DFT results

1. SrRuCuGe2 in I-4m2: r2SCAN mean Bader charge (Sr) 1.39 e, mean Bader charge (Ru) -0.52 e, mean Bader charge (Cu) -0.07 e, mean Bader charge (Ge) -0.40 e